Computed values

With r2SCAN+U, we obtain for KNaNi2O4 (P-1) an atomic volume of 11 Å³/atom.
With an independent-particle absorption spectrum (r2SCAN+rVV10, shifted to HSE06's gap), we obtain for CaN2Ti (P4/nmm) a birefringence Δn at 589 nm of 0.226, a n(589 nm) of 2.98 and a calculated optical absorption edge minus bandgap of 0.00 eV.
With PET-MAD scaled to r2SCAN, in a cluster expansion on structures that the potential relaxed and DFT didn't, we obtain for spinel GeN4Si2 (pair: Ge Si) (remark: or higher) a complete disordering temperature (MLIP-based cluster expansion, scaled to DFT) of 4000 K.
Calculations on In3Ni8Ti8 (P4/m) with r2SCAN meta-GGA yield a theoretical density of 6.90 g/cm3, an E_hull (compound itself excluded from the hull) of 120 meV per atom, a cohesive energy per atom of 4.62 eV/atom and a D(E_F) of 0.59 per eV per atom.